First-principles data

When CuZnGaSe2S in C222, #21 (light: 638, lifetime: 1, gap: HSE06, bands: semilocal) is calculated with AMSET (on r2SCAN's bands), the μ_e in the photovoltaic cell is 670.8 cm² V⁻¹ s⁻¹ and the μ_p in the cell is 33.7 cm² V⁻¹ s⁻¹.